First-principles data

Q: What does CAM-B3LYP+SOC give for InK$_2$Cl$_5$ in C2 (remark: without LO-TO splitting)?
A: The top zone-centre optical mode is 299 cm-1.